Sn2 Te3 (P-3m1); Eliashberg theory (on r2SCAN's linear response, with PBEsol's spin-orbit correction); Sommerfeld coefficient γ in r2SCAN, with any correction for spin-orbit coupling 9.64 mJ/(mol K²); superconducting temperature by anisotropic Eliashberg theory in r2SCAN, with any correction for spin-orbit coupling 2.5 K; electron-phonon coupling λ 0.75; superconducting temperature by isotropic Eliashberg theory 2.4 K; spread of the superconducting gap over the Fermi surface in r2SCAN, with any correction for spin-orbit coupling 45 %; London penetration depth without defects in r2SCAN, with any correction for spin-orbit coupling 74 nm
Bi3 Sc4 Se1 (Cmmm); Eliashberg theory (on r2SCAN's linear response, with PBEsol's spin-orbit correction); Sommerfeld coefficient γ in r2SCAN, with any correction for spin-orbit coupling 8.96 mJ/(mol K²); superconducting temperature by anisotropic Eliashberg theory in r2SCAN, with any correction for spin-orbit coupling 0.0 K; electron-phonon coupling λ 0.26; superconducting temperature by isotropic Eliashberg theory 0.0 K; product of λ and the phonons' mean square energy in r2SCAN, with any correction for spin-orbit coupling 84 meV²; logarithmic mean energy of the phonons that couple in r2SCAN, with any correction for spin-orbit coupling 15.5 meV
Cu8In (I4/mmm); r2SCAN with the coupling to phonons; Sommerfeld coefficient γ in r2SCAN, with any correction for spin-orbit coupling 7.21 mJ/(mol K²)